{"compound": "cubic CaPt4In", "space_group": "#216", "method": "r²SCAN", "states at the Fermi level [per eV per atom]": 0.35}
{"compound": "In2GaAlO6", "space_group": "R-3", "method": "LDA", "mean electron mass [electron masses]": 0.23}
{"compound": "TaFeAs", "space_group": "Pnma", "method": "r²SCAN", "log moment slope with log volume": 9.23}
{"compound": "rhombohedral Li3PaPu3S8", "space_group": "#166", "method": "r²SCAN", "net moment [μB per atom]": 1.07}
{"compound": "orthorhombic Y2CoTi2N5", "space_group": "#63", "method": "r²SCAN", "volume [Å³ per atom]": 11.6}
{"compound": "tetragonal CaCo2Si2N", "space_group": "#139", "method": "r²SCAN", "elastic constant (C11) [GPa]": 194, "elastic constant (C12) [GPa]": 123, "elastic constant (C13) [GPa]": 115, "elastic constant (C33) [GPa]": 319, "elastic constant (C44) [GPa]": 66.4, "elastic constant (C66) [GPa]": 88.3}
{"compound": "orthorhombic SrLuCuTeSe2", "space_group": "#63", "method": "r2SCAN+rVV10", "quadrupole coupling size (Lu) [MHz]": 381, "highest NQR line (Lu) [MHz]": 79.3, "field gradient Vzz (Cu) [×10²¹ V/m²]": 1.78, "field gradient's asymmetry (Cu)": 0.30, "quadrupole coupling size (Cu) [MHz]": 9.48, "highest NQR line (Cu) [MHz]": 4.81}
{"compound": "La4Rh3 contact to Ge(001)", "method": "r²SCAN", "interface energy [J/m²]": -0.49}
{"compound": "tetragonal LaAu5In", "space_group": "#129", "method": "r²SCAN", "plasma frequency [eV]": 4.62, "rms Fermi velocity [×10⁵ m/s]": 6.21, "resistivity times mean free path [×10⁻¹⁶ Ω m²]": 15.5, "lowest plasma frequency [eV]": 4.46, "highest plasma frequency [eV]": 4.69, "resistivity times mean free path along best axis [×10⁻¹⁶ Ω m²]": 15.2}
{"compound": "orthorhombic BaSmCuTeSe2", "space_group": "#63", "method": "r2SCAN+rVV10 shifted to the HSE06 gap", "remark": "4f levels left out", "calculated onset above band gap [eV]": 0.81, "onset of direct absorption at 10 per μm [eV]": 3.25, "direct absorption at 589 nm [per μm]": 0.46, "efficiency of an ideal solar cell 0.5 μm thick by direct absorption [%]": 13.1}
{"compound": "tetragonal BaZn2Ga2", "space_group": "#129", "method": "r²SCAN", "elastic constant (C11) [GPa]": 103, "elastic constant (C12) [GPa]": 16.0, "elastic constant (C13) [GPa]": 38.5, "elastic constant (C33) [GPa]": 80.9, "elastic constant (C44) [GPa]": 43.9, "elastic constant (C66) [GPa]": 26.3}
{"compound": "Ta2W5", "space_group": "R-3m", "method": "EAM (force field)", "elastic constant C44 [GPa]": 120.4, "Poisson's ratio (Hill average)": 0.297, "longitudinal speed of sound in a polycrystal [km/s]": 4.858, "transverse speed of sound in a polycrystal [km/s]": 2.610, "elastic Debye temperature [K]": 341.7}